Computed values

compound & space group & system & theory & density of states within about 0.4 eV of the Fermi level [states/eV per atom] \\
\hline
Ca-Au-Zn compound CaAu₆Zn₆ & #191 & neutral N interstitial defect (Nᵢ), 39-atom cell & DFT-PBEsol & 0.310 \\